Calculated properties

* Au2Ga3Al in P-4m2: DFT-r2SCAN plasma frequency 7.45 eV, rms Fermi velocity 11.6 ×10⁵ m/s, resistivity times mean free path 11.0 ×10⁻¹⁶ Ω m², lowest plasma frequency 7.19 eV, highest plasma frequency 7.58 eV, resistivity times mean free path along best axis 10.6 ×10⁻¹⁶ Ω m²
* B1 N1 Rh1 Y1 in #129: DFT-r2SCAN plasma frequency 3.28 eV, rms Fermi velocity 4.25 ×10⁵ m/s, resistivity times mean free path 22.7 ×10⁻¹⁶ Ω m², lowest plasma frequency 3.26 eV, highest plasma frequency 3.31 eV, resistivity times mean free path along best axis 20.8 ×10⁻¹⁶ Ω m²
* LaPt2Ge2 in P21/c: DFT-r2SCAN plasma frequency 3.43 eV, rms Fermi velocity 4.91 ×10⁵ m/s, resistivity times mean free path 21.2 ×10⁻¹⁶ Ω m², lowest plasma frequency 1.68 eV, highest plasma frequency 4.73 eV, resistivity times mean free path along best axis 11.5 ×10⁻¹⁶ Ω m²
* Cr1 Fe1 V4 in #12: DFT-r2SCAN plasma frequency 4.76 eV, rms Fermi velocity 4.46 ×10⁵ m/s, resistivity times mean free path 10.2 ×10⁻¹⁶ Ω m², lowest plasma frequency 3.56 eV, highest plasma frequency 5.33 eV, resistivity times mean free path along best axis 8.24 ×10⁻¹⁶ Ω m²
* Fe2Pd8Te in C2/m: DFT-r2SCAN plasma frequency 3.54 eV, rms Fermi velocity 3.47 ×10⁵ m/s, resistivity times mean free path 16.1 ×10⁻¹⁶ Ω m², lowest plasma frequency 3.30 eV, highest plasma frequency 3.75 eV, resistivity times mean free path along best axis 14.7 ×10⁻¹⁶ Ω m²
* As2 Mg1 Pd5 Y1 in #123: DFT-r2SCAN plasma frequency 3.82 eV, rms Fermi velocity 6.03 ×10⁵ m/s, resistivity times mean free path 21.5 ×10⁻¹⁶ Ω m², lowest plasma frequency 3.23 eV, highest plasma frequency 4.08 eV, resistivity times mean free path along best axis 19.3 ×10⁻¹⁶ Ω m²
* Pd1 Rh1 Sb2 Sr1 in #129: DFT-r2SCAN plasma frequency 3.94 eV, rms Fermi velocity 5.16 ×10⁵ m/s, resistivity times mean free path 17.7 ×10⁻¹⁶ Ω m², lowest plasma frequency 1.24 eV, highest plasma frequency 4.74 eV, resistivity times mean free path along best axis 12.2 ×10⁻¹⁶ Ω m²
* Al4 Ba7 Sn9 in #42: DFT-r2SCAN plasma frequency 1.48 eV, rms Fermi velocity 2.68 ×10⁵ m/s, resistivity times mean free path 67.8 ×10⁻¹⁶ Ω m², lowest plasma frequency 0.98 eV, highest plasma frequency 2.02 eV, resistivity times mean free path along best axis 42.5 ×10⁻¹⁶ Ω m²